Crystal	Space group	Method	Result
Fe₃O₂(O₂)₃	R-3m, No. 166	r²SCAN+U	ρ 4.12 g cm⁻³; decomposition energy (negative if stable) 257 meV atom⁻¹; density of states at the Fermi level 0.06 per eV per atom
BaLaThCu₃Bi₃Sb	Cc, No. 9	r²SCAN+rVV10	ρ 9.42 g cm⁻³; cohesive energy (E_coh) 4.26 eV per atom